La<sub>3</sub>Fe<sub>13</sub>B<sub>2</sub> [No. 191] / r²SCAN / B 2p electron count per atom (filled states): 2.8 / occupied B 2p band center relative to the Fermi level: -3.65 eV
Sn4O(PO4)2 [P21/c] / r²SCAN / m<sub>h</sub>* (14° from c*): 2.4 mₑ / hole effective mass along the b axis: 2.8 mₑ / m<sub>h</sub> at 14° to [100]: 5.3 mₑ